Computed values

When Ba4Al3Ge5 (space group P-6m2) is calculated with r2SCAN, the interband ε2 (0.5 eV) is 9.0, the interband ε2 (0.75 eV) is 16, the interband ε2 (1 eV) is 18, the interband ε2 (1.25 eV) is 12, the interband ε2 (1.5 eV) is 10 and the interband ε2 (2 eV) is 12.
When YScIr2 (space group #225) is calculated with r2SCAN, the interband ε2 (0.5 eV) is 132, the interband ε2 (0.75 eV) is 88, the interband ε2 (1 eV) is 46, the interband ε2 (1.25 eV) is 30, the interband ε2 (1.5 eV) is 19 and the interband ε2 (2 eV) is 9.7.
We ran r2SCAN on Mn3Fe2 (space group #166) and found that its interband ε2 (0.5 eV) is 78, its interband ε2 (0.75 eV) is 50, its interband ε2 (1 eV) is 44, its interband ε2 (1.25 eV) is 28, its interband ε2 (1.5 eV) is 25 and its interband ε2 (2 eV) is 15.
When PdAu6Zn5 (space group #65) is calculated with r2SCAN, the interband ε2 (3 eV) is 8.8 and the interband ε2 (5 eV) is 4.9.
We ran r2SCAN+rVV10 on Ba2GaSb2 (space group C2/m) and found that its interband ε2 (3 eV) is 11 and its interband ε2 (5 eV) is 7.9.
When Mg4AgZn (space group #97) is calculated with r2SCAN, the interband ε2 (3 eV) is 4.8 and the interband ε2 (5 eV) is 1.0.
We ran r2SCAN on LaAu7Ga5 (space group #44) and found that its interband ε2 (0.5 eV) is 165, its interband ε2 (0.75 eV) is 101, its interband ε2 (1 eV) is 70, its interband ε2 (1.25 eV) is 51, its interband ε2 (1.5 eV) is 37 and its interband ε2 (2 eV) is 20.
When CaScPd6 (space group #123) is calculated with r2SCAN, the interband ε2 (3 eV) is 12 and the interband ε2 (5 eV) is 6.9.
We ran r2SCAN on Sc5Al2Bi2 (space group #64) and found that its interband ε2 (3 eV) is 12 and its interband ε2 (5 eV) is 8.2.
We ran r2SCAN on Pd3Pt2Zn3 (space group #71) and found that its interband ε2 (3 eV) is 10 and its interband ε2 (5 eV) is 6.0.
When BaLaMg2Ru (space group #123) is calculated with r2SCAN, the interband ε2 (3 eV) is 9.7 and the interband ε2 (5 eV) is 5.1.
When Mg2TaPd9 (space group #123) is calculated with r2SCAN, the interband ε2 (3 eV) is 14 and the interband ε2 (5 eV) is 5.7.
We ran r2SCAN on Zr12AgIn3 (space group #123) and found that its interband ε2 (3 eV) is 14 and its interband ε2 (5 eV) is 5.9.
When ZrSi2-type TiGe2 is calculated with r2SCAN, the interband ε2 (0.5 eV) is 48, the interband ε2 (0.75 eV) is 36, the interband ε2 (1 eV) is 28, the interband ε2 (1.25 eV) is 27, the interband ε2 (1.5 eV) is 28 and the interband ε2 (2 eV) is 28.
We ran r2SCAN on Ca5Al5Bi (space group #187) and found that its interband ε2 (0.5 eV) is 35, its interband ε2 (0.75 eV) is 33, its interband ε2 (1 eV) is 38, its interband ε2 (1.25 eV) is 31, its interband ε2 (1.5 eV) is 27 and its interband ε2 (2 eV) is 23.
We ran r2SCAN on Ho3Ag3Ga8 (space group #71) and found that its interband ε2 (0.5 eV) is 51, its interband ε2 (0.75 eV) is 39, its interband ε2 (1 eV) is 37, its interband ε2 (1.25 eV) is 36, its interband ε2 (1.5 eV) is 34 and its interband ε2 (2 eV) is 33.
When Mg3InN (space group #221) is calculated with r2SCAN, the interband ε2 (3 eV) is 7.2 and the interband ε2 (5 eV) is 9.2.
When ZrMn2Al5 (space group I4/mmm) is calculated with r2SCAN, the interband ε2 (0.5 eV) is 49, the interband ε2 (0.75 eV) is 31, the interband ε2 (1 eV) is 36, the interband ε2 (1.25 eV) is 34, the interband ε2 (1.5 eV) is 24 and the interband ε2 (2 eV) is 24.
When Ti2NiP2 (space group P63/mmc) is calculated with r2SCAN, the interband ε2 (0.5 eV) is 60, the interband ε2 (0.75 eV) is 49, the interband ε2 (1 eV) is 40, the interband ε2 (1.25 eV) is 33, the interband ε2 (1.5 eV) is 27 and the interband ε2 (2 eV) is 15.
When Nb2Ga3Al3 (space group P-4m2) is calculated with r2SCAN, the interband ε2 (3 eV) is 26 and the interband ε2 (5 eV) is 21.
When LaYIr2Ga4 (space group #38) is calculated with r2SCAN, the interband ε2 (0.5 eV) is 59, the interband ε2 (0.75 eV) is 27, the interband ε2 (1 eV) is 30, the interband ε2 (1.25 eV) is 25, the interband ε2 (1.5 eV) is 23 and the interband ε2 (2 eV) is 20.
We ran r2SCAN on Sc2HfZn2 (space group #63) and found that its interband ε2 (3 eV) is 13 and its interband ε2 (5 eV) is 6.8.
When Ti2In2C (space group #166) is calculated with r2SCAN, the interband ε2 (3 eV) is 19 and the interband ε2 (5 eV) is 8.3.
We ran r2SCAN on La2YRhPd2Sn3 (space group #38) and found that its interband ε2 (0.5 eV) is 20, its interband ε2 (0.75 eV) is 12, its interband ε2 (1 eV) is 19, its interband ε2 (1.25 eV) is 23, its interband ε2 (1.5 eV) is 26 and its interband ε2 (2 eV) is 19.